formula & space group & method & average C_abs/V of a small sphere in water (λ = 400–700 nm) [μm² per μm³] \\
\hline
IrMn₃Nb₂ & No. 194 & r2SCAN & 10.3 \\
FeScGe & No. 189 & r2SCAN & 14.6 \\